NdRh6Ge4 in P-6m2, No. 187
functional: DFT (PBEsol)
unit cell volume (11 atoms): 168.8 Å³